Calculated properties

Q: What does LAK give for wurtzite zinc selenide?
A: The unit cell volume is 95.06 Å³ and the number of atoms in the cell is 4.

Q: What does DFT-PBEsol give for Y₂Sc₂InN₅ (R3m, rhombohedral)?
A: The unit cell volume (hexagonal axes, Z = 3) is 380.8 Å³.

Q: What does TM give for YNiMn (Pmma, orthorhombic)?
A: The unit cell volume (6 atoms) is 102.7 Å³.

Task: estimate the DFT (r2SCAN) result for Pd₆PH₂ (P4/mmm, tetragonal).
Answer: unit cell volume 110.0 Å³, number of atoms in the cell 9 and volume per atom 12.22 Å³

Task: estimate the vdW-DF3-opt2 result for La₂GeI₂ (R-3m, rhombohedral).
Answer: unit cell volume (hexagonal axes, 15 atoms) 550.6 Å³

Task: estimate the DFT (r2SCAN) result for Mg2Ir5ZnB2 (P4/mbm).
Answer: unit cell volume 257.2 Å³ and number of formula units Z 2

Q: What does DFT-PBE give for SrPbO₃ (strontium plumbate) (I4/mcm, tetragonal)?
A: The unit cell volume (Z = 4) is 307.9 Å³.

Task: estimate the DFT (r2SCAN) result for BaPdS₆ (P-1, triclinic).
Answer: unit cell volume (8 atoms) 239.9 Å³

Task: estimate the DFT (r2SCAN) result for Hf3Fe8Ga (R3m).
Answer: unit cell volume (hexagonal axes, 36 atoms) 503.6 Å³ and volume per atom 13.99 Å³

Q: What does hybrid DFT (HSE06) give for Hf₂Co (I4/mcm, tetragonal)?
A: The unit cell volume is 215.2 Å³ and the number of formula units Z is 4.

Task: estimate the DFT-PBEsol result for Nb₃MoN₄ (P-6m2, hexagonal).
Answer: unit cell volume (Z = 1) 82.27 Å³ and volume per atom 10.28 Å³

Task: estimate the r²SCAN+rVV10 result for Mg4MnSe4Te (I-4).
Answer: unit cell volume 542.8 Å³ and number of atoms in the cell 20

Q: What does DFT-PBE give for NaAgSc₂Te₃Se (P4/mmm, tetragonal)?
A: The unit cell volume is 205.1 Å³, the number of formula units Z is 1 and the volume per atom is 25.64 Å³.

Q: What does DFT-PBEsol give for GaScN2 (P3m1)?
A: The unit cell volume is 51.02 Å³, the number of atoms in the cell is 4 and the volume per atom is 12.75 Å³.

Task: estimate the DFT-PBEsol result for Nb₃TiN₃ (Immm, orthorhombic).
Answer: unit cell volume 159.5 Å³ and number of atoms in the cell 14

Q: What does hybrid DFT (HSE06) give for TiNiSi₄ (F222, orthorhombic)?
A: The unit cell volume is 314.6 Å³ and the number of atoms in the cell is 24.

Q: What does r²SCAN+rVV10 give for Cu₂MgGeSe₄ (I-4, tetragonal)?
A: The unit cell volume is 357.4 Å³, the number of atoms in the cell is 16 and the volume per atom is 22.34 Å³.

Q: What does DFT-PBEsol give for Ba2Pt2Pd2P3 (I-4m2)?
A: The unit cell volume (18 atoms) is 353.9 Å³ and the volume per atom is 19.66 Å³.

Q: What does DFT-PBEsol give for PdAgCuSe4 (Imma)?
A: The unit cell volume is 583.9 Å³, the number of formula units Z is 4 and the volume per atom is 20.85 Å³.

Task: estimate the DFT (r2SCAN) result for KSnSb (P3m1, trigonal).
Answer: unit cell volume (3 atoms) 110.7 Å³

Q: What does DFT-PBE give for V₄MoAs₃ (I4/mcm, tetragonal)?
A: The unit cell volume (Z = 4) is 457.0 Å³.

Q: What does HSE06+D3(BJ) give for CrIrSe (Cmcm)?
A: The unit cell volume is 197.6 Å³, the number of atoms in the cell is 12 and the volume per atom is 16.47 Å³.

Q: What does PET-MAD-S 1.6 (machine-learned potential) give for TiPdZn₂ (F-43m, cubic)?
A: The unit cell volume is 231.5 Å³ and the number of atoms in the cell is 16.

Q: What does PBE+D3(BJ) give for MoVS₄ (P-6m2, hexagonal)?
A: The unit cell volume (Z = 1) is 101.2 Å³.